Within r²SCAN, V2CoIrGe2 [Pm] is found to have a ΔHf of -0.44 eV/atom.
Within r2SCAN+rVV10, Mo₂S₅ (dimolybdenum pentasulfide) [C2] is found to have a ΔHf of -0.83 eV/atom.
Ba₄Sn₂SeS₇ [P1] was studied in r2SCAN+D3(BJ)-ATM (remark: doubtful: it includes the strain energy of another functional's geometry), where its ΔHf equals -1.74 eV/atom.
Within r2SCAN+rVV10, YNpCl₆ [C2] is found to have a ΔHf of -2.53 eV/atom.
Within r2SCAN+rVV10, Rb₂Cu₂TiSe₄ [P4₂/mcm] is found to have a ΔHf of -1.12 eV/atom.
Rb3KIn2Br6 [C2/m] was studied in r2SCAN+rVV10, where its ΔHf equals -1.54 eV/atom.
MnFe₃ [R3̄m] was studied in GGA-PBEsol, where its ΔHf equals 0.06 eV/atom.
Within DFT-LDA, Ge4SSe7 [P3m1] (remark: doubtful: it includes the strain energy of another functional's geometry) is found to have a ΔHf of -0.13 eV/atom.